{"compound": "CrFeB4", "space_group": "Pmmn, #59", "method": "r²SCAN", "E_f [eV per atom]": -0.16}